When Re$_5$Ga (Cmmm) is calculated with MACE-MPA-0 (machine-learned potential), the lowest optical phonon at the zone centre (negative if imaginary) is -30.32 cm⁻¹.